DFT (r2SCAN) gives NaGaTe₂O₆ (No. 61) a closest Te–O contact distance of 1.86 Å, a closest Ga–O contact distance of 1.91 Å and a closest Na–O contact distance of 2.43 Å.
hybrid DFT (HSE06) gives a disordered solid solution of LaLuₓSc₁₋ₓO₃ (x = 0.75) (No. 62) a calculated band gap Eg of 6.06 eV.
DFT (r2SCAN) gives ZnAu₄Ba₅ (No. 123) an elastic shear modulus of 14.8 GPa, a Young's modulus of 38.6 GPa, a Poisson's ratio of 0.31, a density of 7.96 g cm⁻³, a modulus of hydrostatic compression of 33.2 GPa and a universal anisotropic index of 0.04.
r2SCAN+rVV10 with HSE06 band edges gives R-3m RbHoO2(0001) on Pn-3m SiC2N4(110) (remark: 4f levels left out) a VBO (RbHoO₂ − SiC₂N₄) of 1.57 eV and a CBO (RbHoO₂ − SiC₂N₄) of 1.07 eV.
DFT (r2SCAN) predicts that IrNiVTa (No. 47) has a number of electrons in occupied 5d states per Ir atom of 7.9 and an occupied Ir 5d band centre relative to EF of -3.68 eV.
DFT (r2SCAN) predicts that Gd₂Te₄SO₁₄ (No. 2) has a Bader partial charge averaged over Gd sites of 2.28 e, a Bader partial charge averaged over Te sites of 2.43 e, a Bader partial charge averaged over S sites of 4.08 e and a Bader partial charge averaged over O sites of -1.31 e.
HSE06 with r2SCAN's spin-orbit shift gives 1L-MgBr₂/1L-GaS a calculated band gap Eg of GaS of 3.30 eV and a calculated band gap Eg of MgBr₂ of 5.90 eV.
hybrid DFT (HSE06) predicts that KNH₂SeO₃ (No. 14) has a calculated band gap Eg of 5.92 eV.
DFT (r2SCAN) gives Pd₂Ba₆N (No. 14) an intraband plasma frequency of 1.47 eV, an RMS Fermi velocity of 2.08 ×10⁵ m/s, a ρλ of 51.4 ×10⁻¹⁶ Ω m², an ωp,min of 1.36 eV, a largest intraband plasma frequency of 1.54 eV and a resistivity scaling figure of merit ρλ for the best axis of 46.6 ×10⁻¹⁶ Ω m².
DFT (r2SCAN) predicts that alpha-Mg₃N₂ has a binding energy Eb of the Frohlich hole polaron of 351 meV and an electron polaron binding energy (Fröhlich model) of 50 meV.
r2SCAN+rVV10 predicts that TiBaS₄ (No. 15) has a hole effective mass at 3° from the a axis of 0.57 m₀, a hole mass 3° off the ab-plane normal of 3.4 m₀ and a mh* along b of 6.2 m₀.
DFT (r2SCAN) gives AlInMgS₄ (No. 82) (remark: signs depend on the cell's orientation) a piezoelectric coefficient e14 of 0.25 C/m², a piezoelectric coefficient e15 of 0.01 C/m², a piezoelectric coefficient e31 of 0.01 C/m² and a piezoelectric coefficient e36 of 0.29 C/m².